Simulation summary

| compound | space group | theory | result |
|---|---|---|---|
| HfTiSi2As2 | P4mm | r²SCAN | mean Bader charge (Hf) 1.63 e; mean Bader charge (Ti) 1.41 e; mean Bader charge (Si) -0.56 e; mean Bader charge (As) -0.96 e |
| digallium trisulfide (Ga₂S₃) | #166 | r2SCAN+rVV10 | mean Bader charge (Ga) 1.35 e; mean Bader charge (S) -0.90 e |
| Ca₅In | #123 | r²SCAN | mean Bader charge (Ca) 0.42 e; mean Bader charge (In) -2.08 e |
| SrScPuO₆ | #163 | r2SCAN+U | mean Bader charge (Sr) 1.71 e; mean Bader charge (Sc) 2.09 e; mean Bader charge (Pu) 2.74 e; mean Bader charge (O) -1.09 e |